DFT results

formula  space group  case  method  remark  result
BaMg2In2  P4/mmm  -  DFT (r2SCAN)  -  permittivity at 633 nm (ε1) -12; permittivity at 633 nm (ε2) 14
trigonal MgYIr2Ga2 intermetallic  P-3m1  -  DFT (r2SCAN)  -  density of states within about 0.2 eV of the Fermi level 0.246 states/eV per atom
diamond cubic Si  Fd-3m  Sb on Si's site next to interstitial F  hybrid DFT (HSE06)  -  transition level above valence band (+2/0) 0.20 eV; transition level below conduction band (+2/0) 0.94 eV
Ca2AgUS5  Cmc21  -  r2SCAN shifted to the HSE06 gap  -  refractive index at 589 nm (along a) 2.75; refractive index at 589 nm (along b) 3.00; refractive index at 589 nm (along c) 2.57
cubic manganese bismuth selenide (Bi2MnSe4)  Fd-3m  -  r2SCAN+rVV10  -  field gradient's asymmetry (Se) 0.00
tetragonal Mn2C (manganese carbide)  I4/mcm  -  hybrid DFT (HSE06)  doubtful: it relaxed to a cell whose proportions differ from the given one's by over 8%  lowest optical phonon at the zone centre (negative if imaginary) -106.8 cm⁻¹
triclinic C20H44Li2N4  P-1  H vacancy defect, 2i Wyckoff site with reduced coordinates (0.46, 0.12, 0.08)  r2SCAN+rVV10 with HSE06 band edges  further charges may be stable  zero phonon line (hole capture at charge -1) 2.51 eV; relaxation energy (hole capture at charge -1) 0.79 eV; mean phonon energy (hole capture at charge -1) 110 meV; lower bound on the Huang Rhys factor (hole capture at charge -1) 7.2; classical barrier to nonradiative capture (hole capture at charge -1) 0.95 eV; emission peak if radiative (hole capture at charge -1) 1.73 eV
K4PbO4  P-1  -  DFT (r2SCAN)  -  bulk modulus 36 GPa
tetragonal Ca4GaP (calcium gallium phosphide)  P4/mmm  -  DFT (r2SCAN)  -  colour CIELAB (L*) 61; colour CIELAB (a*) 2; colour CIELAB (b*) -2; colour CIELAB (C*) 3
cubic CsMgAsO4·6H2O  F-43m  p-type transport  r2SCAN+SOC  The holes are so heavy that they may hop rather than move in bands, which the calculation assumes  Seebeck coefficient at 600 K (doping 1e+18 per cm³) 826 μV/K; Seebeck coefficient at 600 K (doping 1e+19 per cm³) 628 μV/K; Seebeck coefficient at 600 K (doping 1e+20 per cm³) 429 μV/K; Seebeck coefficient at 600 K (doping 1e+21 per cm³) 229 μV/K
monoclinic W2SeS3  Pm  N on the Se site, growth conditions giving the lowest defect formation energy  r2SCAN+rVV10 with HSE06 band edges  -  formation energy with Fermi level in mid gap 0.75 eV
La2MgNi3Ge4  P-4m2  -  DFT (r2SCAN)  metallic, and in good metals electrons carry most of the heat  bulk over shear modulus 1.81; longitudinal sound speed 5.04 km/s; transverse sound speed 2.84 km/s; mean sound speed 3.16 km/s; Debye temperature 358 K; minimum lattice thermal conductivity 0.86 W/(m K)
tetragonal Ta3W4 intermetallic  I4/mmm  -  DFT (r2SCAN)  -  states at the Fermi level per eV per atom of its element (Ta 5d) 0.50; states at the Fermi level per eV per atom of its element (W 5d) 0.33
monoclinic Ta2Se3 (tantalum selenide)  P21/m  +3% biaxial strain in (001), no Poisson relaxation  LAK  -  density of states within about 0.2 eV of the Fermi level 0.387 states/eV per atom
Rb2GdInO4  P-3m1  -  DFT (r2SCAN)  -  distance to the next valence band of its spin 0.01 eV
Bi2TeO6  P21/c  O vacancy, site 4e at 0.14 0.09 0.22  DD-RSH-CAM  further charges may be stable  transition level above valence band (+2/0) 2.95 eV; transition level below conduction band (+2/0) 3.14 eV